Q: What does MACE-MPA-0 (machine-learned potential) give for Ta2Fe3Co (P63/mmc)?
A: The volume is 13.0 Å³ per atom.